{"compound": "Al₃Ir–zirconia interface", "method": "DFT (r2SCAN)", "remark": "a learned potential made the glass; this method failed a lab check: effective work function on HfO₂", "effective work function (EWF) [eV]": 3.654}
{"compound": "P4̄m2 AlInAs₂(112) [zincblende (110)] grown on I4̄2d cadmium tin phosphide (110), lattice match 2", "method": "r²SCAN+rVV10", "W_sep [J/m^2]": 1.64, "shortest interfacial contact distance [Å]": 2.35, "interfacial dipole [eV]": -0.06}
{"compound": "Ba2Pd2In", "space_group": "C2/c", "method": "DFT (r2SCAN)", "unscreened plasma energy of the conduction electrons [eV]": 2.08, "lowest of the three principal unscreened plasma energies [eV]": 1.44, "plasmonic figure of merit −ε′/ε″ at 633 nm": 0.35, "solar absorptance of an opaque sample [%]": 45, "visible transmittance T_vis at a film thickness of 10 nm [%]": 39, "mean imaginary part of the interband dielectric function from 800 to 2500 nm": 35}
{"compound": "IrF4", "space_group": "Cmce", "method": "r²SCAN+rVV10", "conduction-band effective mass [m₀]": 6.50}